Calculated properties

ScPbSe$_{2}$ in P4/mmm, no. 123 was studied in vdW-DF-cx (remark: doubtful: it includes the strain energy of another functional's geometry), where its E$_{mix}$ (ref. ScSe and PbSe, both Fm$\bar{3}$m) equals 242.8 meV atom⁻¹.